DFT results

compound; theory; bulk modulus (Reuss bound) at 300 K calculated with r²SCAN [GPa]
CrB-type titanium monoboride; r2SCAN, Reuss's bound at 300 K; 206.4